Simulation summary

r2SCAN+rVV10 gives rhombohedral Hg2P2Se6 in R-3, No. 148 a total spin moment per formula unit of 0.00 μB.

r2SCAN+D4 gives monoclinic C4H8S2Br2 in C2, No. 5 a total magnetic moment of 0.00 μB/formula unit.

r²SCAN predicts that tetragonal VSr2O3Cl in P4/nmm, No. 129 (remark: the magnetic order is undecided) has a total magnetic moment per formula unit of 0.00 μB.

r²SCAN predicts that Ir2TaSi in Pnma has a net magnetisation of 0.00 μB per formula unit.